Calculated properties

| Crystal | Space group | Method | Result |
|---|---|---|---|
| monoclinic AgAuF4 | C2/c, no. 15 | r2SCAN+rVV10 | elastic constant (C46) 4.4 GPa |
| tetragonal Sc3RhIr2 | P4/mmm, no. 123 | DFT-r2SCAN | elastic constant (C11) 258 GPa; elastic constant (C12) 126 GPa; elastic constant (C13) 126 GPa; elastic constant (C33) 261 GPa; elastic constant (C44) 76.9 GPa; elastic constant (C66) 79.4 GPa |